Compound  Symmetry  Method  Remark  Result  measured
GeO₂–Bi₂O₃–SiO₂ glass (72.3 mol% GeO₂, 20.5 mol% Bi₂O₃, 7.2 mol% SiO₂)  -  r2SCAN+rVV10  a learned potential made the glass  density 5.78 g/cm³  -
Tb₃As₂S  C2/m, monoclinic  r2SCAN+rVV10  -  density 7.79 g/cm³; energy above competing phases -2 meV/atom; states at Fermi level 0.24 per eV per atom  -
GaAl₂N₃  Cmc2₁, orthorhombic  DFT (r2SCAN)  -  density 4.28 g/cm³; energy above competing phases 2 meV/atom; cohesive energy 5.37 eV/atom  -
La₂MnPd₃As₄  P-4m2, tetragonal  DFT (r2SCAN)  -  density 7.96 g/cm³  -
SiO₂-SrO glass (molar ratio 86:14)  -  a learned potential  -  density 2.536 g/cm³; number density 65.988 atoms/nm³; mean coordination of the cations 4.357  -
CeMgPd  P-62m, hexagonal  DFT (r2SCAN)  -  density 6.44 g/cm³  -
ZnCrF₇  Imma, orthorhombic  r2SCAN+rVV10  -  density 3.53 g/cm³; energy above competing phases 20 meV/atom; cohesive energy 3.75 eV/atom  -
As₂Se₃ (arsenic(III) selenide)  Pbcn, orthorhombic  DFT (r2SCAN)  -  density 3.94 g/cm³; energy above competing phases 34 meV/atom; cohesive energy 2.77 eV/atom  As2Se3 (amorphous): density = 4.62 g/cm³ (bulk glass); As2Se3 (phase not stated): cohesive energy = 2.93 eV per atom (heats of formation)
Cs₂PbClI₃  Immm, orthorhombic  hybrid DFT (HSE06)  -  density 4.173 g/cm³; mean distance to the nearest neighbour 3.290 Å; lattice constant a 5.698 Å; lattice constant b 6.301 Å; lattice constant c 19.71 Å; mean distance from the Pb site to its 6 nearest neighbours 3.077 Å  -
Ba2MgSn7  P-4m2  DFT (r2SCAN)  -  density 5.74 g/cm³  -
In₂O₃–SnO₂–SiO₂ glass (22 mol% In₂O₃, 42.7 mol% SnO₂, 35.4 mol% SiO₂)  -  r2SCAN+rVV10  a learned potential made the glass  density 5.466 g/cm³; Young's modulus 96.181 GPa; mean coordination of the cations 5.237; mean bond length 2.005 Å; formation energy -2.104 eV/atom  -
LaHoSiO4Te  Pbcm  DFT (r2SCAN)  -  density 6.86 g/cm³; energy above competing phases 53 meV/atom  -
ordered Hf₀.₅Ti₀.₅Pd  P2₁/m, monoclinic  DFT (r2SCAN)  -  density 10.9 g/cm³  -
Ba₂FeN  I4/mcm, tetragonal  DFT (r2SCAN)  -  density 4.80 g/cm³; energy above competing phases 53 meV/atom; cohesive energy 3.77 eV/atom; states at Fermi level 0.70 per eV per atom  -
Zr₀.₄₅Sr₀.₃₃Al₀.₁₇La₀.₀₅O₀.₈₁N₀.₅ glass  -  r2SCAN+rVV10  a learned potential made the glass  density 4.70 g/cm³  -
LiAgGeO₂  Iba2, orthorhombic  DFT (r2SCAN)  -  density 5.41 g/cm³; energy above competing phases 154 meV/atom; cohesive energy 4.20 eV/atom  -
CdI2-type germanium ditelluride  -  r2SCAN+D4  -  density 6.35 g/cm³; energy above competing phases 135 meV/atom; states at Fermi level 0.61 per eV per atom  -
CuZr₃N  Pmmm, orthorhombic  DFT (r2SCAN)  -  density 6.782 g/cm³; mean distance to the nearest neighbour 2.380 Å; lattice constant a 3.236 Å; lattice constant b 4.328 Å; lattice constant c 6.141 Å; mean distance from the Cu site to its 12 nearest neighbours 3.114 Å  -
Ba₂Pt₄InSn₃  P-4m2, tetragonal  DFT (r2SCAN)  -  density 10.4 g/cm³  -
L21 Co₂ZrAl  -  DFT (r2SCAN)  -  density 6.98 g/cm³; energy above competing phases -86 meV/atom; cohesive energy 5.20 eV/atom; states at Fermi level 0.24 per eV per atom  -
amorphous W72Y15N13  -  DFT (r2SCAN)  a learned potential made the glass; the alloy has partly unmixed  density 14.2 g/cm³  -
Pd2F5  C2/c  DFT (r2SCAN)  -  density 5.53 g/cm³  -
Fe5Ni  Cmmm  DFT (r2SCAN)  -  density 8.07 g/cm³; energy above competing phases 8 meV/atom; cohesive energy 4.70 eV/atom; states at Fermi level 0.53 per eV per atom  -
Mn₂GeTaSe₆  C2/m, monoclinic  r2SCAN+rVV10  -  density 6.08 g/cm³; energy above competing phases 31 meV/atom; cohesive energy 4.27 eV/atom; states at Fermi level 0.05 per eV per atom  -
Se₆₀Ge₂₅Ga₁₅ glass  -  r2SCAN+rVV10  a learned potential made the glass  density 4.57 g/cm³  -
LiCaMgSiN3  C2/m  DFT (r2SCAN)  -  density 2.90 g/cm³; energy above competing phases 3 meV/atom; cohesive energy 4.69 eV/atom  -
NaSrHfBiO6  F-43m  DFT (r2SCAN)  -  density 7.109 g/cm³; lattice constant a 8.218 Å  -
La₂Cu₃ZnSn₄  P-4m2, tetragonal  DFT (r2SCAN)  -  density 7.67 g/cm³  -
NdCd₆  P4/mmm, tetragonal  DFT (r2SCAN)  -  density 7.89 g/cm³; energy above competing phases 57 meV/atom; states at Fermi level 0.58 per eV per atom  -
amorphous Ge15Se75Te10  -  r2SCAN+rVV10  a learned potential made the glass  density 4.40 g/cm³  -
ScVO₃  Ibca, orthorhombic  DFT (r2SCAN)  -  density 4.31 g/cm³; energy above competing phases 26 meV/atom; cohesive energy 6.67 eV/atom  -
Zn₂Ru₂O₅  C2/m, monoclinic  DFT (r2SCAN)  -  density 7.09 g/cm³; energy above competing phases 278 meV/atom; cohesive energy 4.35 eV/atom  -